Computed values

| Compound | Functional | Remark | Result |
|---|---|---|---|
| Zr(10-11)/ThGe(100) | r²SCAN+rVV10 | - | ideal work of separation (W_sep) 2.84 J/m2; shortest interfacial contact distance 2.75 Å; contact potential across the interface 0.08 eV |
| NaBr(100)/cubic CdSe(110) | r²SCAN+rVV10 | - | ideal work of separation (W_sep) 0.324 J/m2; shortest interfacial contact distance 2.89 Å; interface dipole potential step ΔV -0.876 eV |
| CoO(100)/MgO(100) | r²SCAN+rVV10 | - | ideal work of separation (W_sep) 2.41 J/m2; shortest interfacial contact distance 2.08 Å; interface dipole potential step ΔV 0.777 eV |
| Im-3m V(100) on Fm-3m LaSe(100) | r²SCAN+rVV10 | - | ideal work of separation (W_sep) 1.91 J/m2; shortest interfacial contact distance 2.62 Å; contact potential across the interface 1.40 eV |
| BaCO3(001)/BP(111)B | r²SCAN+rVV10 | - | ideal work of separation (W_sep) 0.74 J/m2; shortest interfacial contact distance 1.45 Å; interface dipole potential step ΔV -3.64 eV |
| NiAl(110) on Ta-ended TaN(0001) (ε-TaN structure) | r²SCAN+rVV10 | - | separation work 5.07 J/m2; Wad (capped at 2γ_metal) 4.00 J/m2; contact angle 0 deg; interfacial distance 2.02 Å |
| TiCoSb(100)/monoclinic Ga2O3(100) | r²SCAN+rVV10 | - | ideal work of separation (W_sep) 0.987 J/m2; shortest interfacial contact distance 1.94 Å; interface dipole potential step ΔV -0.552 eV |
| RuO2(100)/Pd3B(001) | r²SCAN+rVV10 | - | ideal work of separation (W_sep) 2.27 J/m2; shortest interfacial contact distance 1.32 Å; contact potential across the interface 0.807 eV |
| Im-3m Na(110) on P63/mmc Tb(10-11), fit 3 | r²SCAN+rVV10 | - | ideal work of separation (W_sep) 0.987 J/m2; shortest interfacial contact distance 3.48 Å; contact potential across the interface -0.351 eV |
| cubic LaAlO3(100)/hexagonal GaN(11-20) | r²SCAN+rVV10 | - | ideal work of separation (W_sep) 2.57 J/m2; shortest interfacial contact distance 1.87 Å; interface dipole potential step ΔV -1.54 eV |
| Cu3Au(111) on a Hf-terminated SrHfO3(010) substrate | r²SCAN+rVV10 | this method failed a lab check: a work of adhesion's change between two substrates | separation work 1.14 J/m2; Wad (capped at 2γ_metal) 1.14 J/m2; contact angle 108 deg |
| Nb2Se(100)/Pd3Sn(110) | r²SCAN+rVV10 | - | ideal work of separation (W_sep) 2.36 J/m2; shortest interfacial contact distance 2.45 Å; contact potential across the interface -0.28 eV |
| Ca4Sb2O(001)/ScPtSb(100) | r²SCAN+rVV10 | - | ideal work of separation (W_sep) 1.56 J/m2; shortest interfacial contact distance 2.92 Å; interface dipole potential step ΔV -1.54 eV |
| AgInSe2(110)/CuGaTe2(110) | r²SCAN+rVV10 | - | ideal work of adhesion 0.97 J/m2; shortest interfacial contact distance 2.41 Å; interfacial dipole shift 0.24 eV |
| Ge2ON2(100)/MoSe2(0001) | r²SCAN+rVV10 | - | ideal work of separation (W_sep) 0.363 J/m2; shortest interfacial contact distance 2.51 Å; interface dipole potential step ΔV 2.87 eV |
| Cu(100)/SnO2(100) | r²SCAN+rVV10 | this method failed a lab check: work of separation | ideal work of separation (W_sep) 1.41 J/m2 |
| AlF3(0001)/ilmenite-type CaSnO3(0001) | r²SCAN+rVV10 | - | ideal work of separation (W_sep) 0.308 J/m2; shortest interfacial contact distance 2.39 Å; interface dipole potential step ΔV 0.609 eV |
| TaSi2(10-10)/MnSb(10-10) | r²SCAN+rVV10 | - | ideal work of separation (W_sep) 2.03 J/m2; shortest interfacial contact distance 2.46 Å; contact potential across the interface -0.89 eV |
| Im-3m K(100) on Amm2 BaTiO3(100) | r²SCAN+rVV10 | this method failed a lab check: work of separation | ideal work of separation (W_sep) 1.30 J/m2 |
| BeTe(111)B/BaO2H2(001) | r²SCAN+rVV10 | - | ideal work of separation (W_sep) 1.41 J/m2; shortest interfacial contact distance 1.45 Å; interface dipole potential step ΔV 2.92 eV |
| TiSi2(010) (Cmcm)/bcc W(110), coincidence cell 2 | r²SCAN+rVV10 | - | ideal work of separation (W_sep) 5.21 J/m2; shortest interfacial contact distance 2.46 Å; contact potential across the interface -0.712 eV |
| Pb(111) on a Pd2Si(10−11) substrate | r²SCAN+rVV10 | - | separation work 1.64 J/m2; Wad (capped at 2γ_metal) 0.93 J/m2; contact angle 0 deg; interfacial distance 1.69 Å |
| Hf5Te4(110)/hexagonal NbN(10-11) | r²SCAN+rVV10 | - | ideal work of separation (W_sep) 2.34 J/m2; shortest interfacial contact distance 2.34 Å; contact potential across the interface 0.00 eV |
| Cmcm TaB(010) on Pnma SrZrO3(001) | r²SCAN+rVV10 | this method failed a lab check: work of separation | ideal work of separation (W_sep) 2.91 J/m2 |
| CaMg2As2(10-11)/CaS(100) | r²SCAN+rVV10 | - | ideal work of separation (W_sep) 0.761 J/m2; shortest interfacial contact distance 2.45 Å; interface dipole potential step ΔV 0.282 eV |
| SrCN2(01-12)/cubic La2O3(110) | r²SCAN+rVV10 | - | ideal work of separation (W_sep) 1.25 J/m2; shortest interfacial contact distance 2.48 Å; interface dipole potential step ΔV 1.06 eV |
| MgCN2(01-12)/SnO(001) | r²SCAN+rVV10 | - | ideal work of separation (W_sep) 0.25 J/m2; shortest interfacial contact distance 3.44 Å; interface dipole potential step ΔV 0.04 eV |
| Hf3Ge2(100)/BeS(110) | r²SCAN+rVV10 | this method failed a lab check: work of separation | ideal work of separation (W_sep) 1.20 J/m2 |
| HfC(100)/WC(10-10) | r²SCAN+rVV10 | - | ideal work of separation (W_sep) 2.61 J/m2; shortest interfacial contact distance 1.62 Å; contact potential across the interface -1.30 eV |
| NaCl(100)/InBr(010) | r²SCAN+rVV10 | - | ideal work of separation (W_sep) 0.196 J/m2; shortest interfacial contact distance 3.41 Å; interface dipole potential step ΔV -0.169 eV |
| SrSnO3(010)/c-BN(100) | r²SCAN+rVV10 | - | ideal work of separation (W_sep) 2.81 J/m2; shortest interfacial contact distance 1.37 Å; interface dipole potential step ΔV -0.850 eV |
| P-3m1 BaMg2P2(10-11) on Pm-3m SrZrO3(110), fit 2 | r²SCAN+rVV10 | - | ideal work of separation (W_sep) 0.939 J/m2; shortest interfacial contact distance 1.93 Å; interface dipole potential step ΔV -0.359 eV |